- Mo2 S4 Se2 W1 (P-6m2, no. 187): r²SCAN+rVV10 average Bader volume of W 13.8 Å³, average Bader volume of Mo 12.6 Å³, average Bader volume of Se 22.8 Å³, average Bader volume of S 22.7 Å³
- Ba2NiCu (R3m): DFT-LDA average DOS within approximately ±0.4 eV of the Fermi level 0.851 states/eV per atom
- Ca1 Y2 Zn2 (Cmcm, no. 63): r2SCAN meta-GGA average Bader volume of Ca 15.7 Å³, average Bader volume of Y 23.9 Å³, average Bader volume of Zn 31.7 Å³
- I6 K2 Rb1 Tl3 (C2/m, no. 12): r²SCAN+rVV10 hole mass mh at 16 degrees from [10−1] 1.2 m_e, hole mass along the b-axis 2.5 m_e, hole mass mh at 25 degrees from [101] 2.9 m_e
- Hf1 O8 Zr3 (I-42m, no. 121): r2SCAN meta-GGA ab-plane hole mass 3.5 m_e, hole mass parallel to the c-axis 0.99 m_e
- Co6 Ge1 Ni1 (P-6m2, no. 187), (0001)-plane biaxial strain: -0.75%: HSE06 hybrid DFT (remark: doubtful: the run may have ended in a false, metastable or unconverged electronic or spin state) average DOS within approximately ±0.2 eV of the Fermi level 0.329 states/eV per atom, electron spin polarization in an energy window around EF -28.81 %, highest spin moment of any atom 2.004 μ_B
- Ge1 Mg2 Ru2 Sn1 (P4mm, no. 99): r2SCAN meta-GGA DOS at the Fermi level 0.35 per eV per atom
- C2 Hf3 Sc1 Se2 (P3m1, no. 156): r2SCAN meta-GGA E_f -1.3 eV atom⁻¹